Simulation summary

compound  symmetry  theory  Re(ε) at 633 nm  imaginary part of the dielectric function at 633 nm
Al4ZnBa3  Pmmn, orthorhombic  r2SCAN meta-GGA  2.5  19
AlIn5Sr  P4/mmm, tetragonal  r2SCAN meta-GGA  -21  17
tau-boride Ni20Ti3B6  -  r2SCAN meta-GGA  -3.6  32
Al8Y3La  R3m, rhombohedral  r2SCAN meta-GGA  -2.1  32
MgAu3Al  Pmmm  r2SCAN meta-GGA  -20  15
In2Ni2Y  P4/nmm, tetragonal  r2SCAN meta-GGA  -6.7  11
Mo3TiN4  Pm-3m, cubic  r2SCAN meta-GGA  -22  19
In4Rh5Zr  P4/mmm, tetragonal  r2SCAN meta-GGA  2.0  16